Simulation summary

Nb₆O₂₁Sr₇ in R3̄ was studied in DFT (PBEsol), where its unit cell volume (hexagonal axes, 102 atoms) equals 1335 Å³.
BaPdZnAl in R3m was studied in DFT-LDA, where its cell volume (hexagonal axes, Z = 3) equals 278.8 Å³.
Within MACE-MPA-0 (machine-learned potential), Ti5TaSb2 in P-4m2 is found to have a unit cell volume (Z = 1) of 140.8 Å³.
Within optB86b-vdW, Co₄Nb₃Ru₅ in Pmmm is found to have a volume of the unit cell of 160.8 Å³, a number of formula units Z of 1 and a volume per atom of 13.40 Å³.